According to BLYP, orthorhombic In₂Te₃ (space group #44) has a unit cell volume (Z = 2) of 429.0 Å³.
At the PBEsol level, monoclinic NaHTe (space group #11) shows a volume of the conventional unit cell of 138.4 Å³ and a number of atoms in the cell of 6.
According to PBEsol, orthorhombic Hg₃BeSe₃Te (space group #38) has a cell volume V (16 atoms) of 431.9 Å³.
At the revPBE+D3 level, orthorhombic BaV₂O₈Se (space group #62) shows a volume of the unit cell (Z = 4) of 687.8 Å³.
At the PBEsol level, tetragonal AlGa₂PBi₂ (space group #119) shows a unit cell volume (Z = 2) of 330.0 Å³.
At the r2SCAN level, orthorhombic Mn₈Si (space group #42) shows a volume of the unit cell of 485.6 Å³, a number of formula units Z of 4 and a volume per atom of 13.49 Å³.
According to PET-OMAD-S (machine-learned potential), trigonal ZnO (space group #156) has a unit cell volume (Z = 6) of 141.6 Å³.
According to r2SCAN, tetragonal Pd₅YSi (space group #123) has a volume of the conventional unit cell (7 atoms) of 114.2 Å³.
At the r2SCAN level, orthorhombic Ir₂Y₃Er₄Po₂F₂ (space group #44) shows a conventional cell volume of 614.1 Å³, a number of formula units Z of 2 and a volume per atom of 23.62 Å³.
According to optB88-vdW, fcc Nb has a cell volume V (4 atoms) of 75.34 Å³.
At the r²SCAN+rVV10 level, rhombohedral ScBiGeTe₄ (space group #160) shows a cell volume V (hexagonal axes) of 643.9 Å³ and a number of atoms in the cell of 21.
According to PBEsol, monoclinic Sn₂AuSb₃ (space group #8) has a unit cell volume of 799.9 Å³, a number of formula units Z of 4 and a volume per atom of 33.33 Å³.